Formula & Space group & System & Functional & Result \\
\hline
GeSSe & #14 & V_{Se} defect & r2SCAN+rVV10 with HSE06 band edges & transition level above valence band (+2/0) 0.52 eV; transition level below conduction band (+2/0) 2.09 eV; transition level above valence band (0/-1) 1.90 eV; transition level below conduction band (0/-1) 0.71 eV; transition level above valence band (-1/-2) 2.06 eV; transition level below conduction band (-1/-2) 0.55 eV \\
Bi2Si2Y5 & #64 & - & r2SCAN+rVV10 & theoretical band gap with spin-orbit coupling 0.00 eV \\
Ir2NaP2 & #139 & - & r2SCAN & states at Fermi level with spin-orbit coupling 0.22 per eV per atom; cohesive energy with spin-orbit coupling 4.73 eV/atom \\
AuFO & #148 & S_{O} defect, atomic chemical potentials pinned by the products of host decomposition & r2SCAN with HSE06 band edges & formation energy with Fermi level at valence band top (charge +1) 3.90 eV; formation energy with Fermi level at valence band top (charge 0) 4.16 eV \\
Bi4Mn3O12Sc & #5 & - & r2SCAN+U shifted to the HSE06 gap & theoretical onset above band gap 0.15 eV; onset of direct absorption at 10 per μm 2.42 eV; direct absorption at 589 nm 0.00 per μm; efficiency of an ideal solar cell 0.5 μm thick by direct absorption 13.7 % \\
C12H8O4N2 & P-1 & - & r2SCAN+rVV10 & field gradient Vzz (N) -9.91 ×10²¹ V/m²; field gradient's asymmetry (N) 0.28; quadrupole coupling size (N) 4.90 MHz; highest NQR line (N) 4.02 MHz \\
Ca5Sb4Sr & #12 & - & r2SCAN+rVV10 & electrons per atom (filled shells, Sb 5s) 1.8; band centre from the valence band top (filled shells, Sb 5s) -8.94 eV; electrons per atom (filled shells, Sb 5p) 5.0; band centre from the valence band top (filled shells, Sb 5p) -2.06 eV \\
ScZr3N4 & Pm-3m & - & r2SCAN & plasma energy 7.7 eV; root mean square Fermi speed 0.98 ×10⁶ m/s; states of both spins at Fermi level 0.28 per eV per atom; electron phonon coupling lambda 0.60; transport electron phonon coupling 0.80; phonon energy below which half of the transport coupling lies 28 meV \\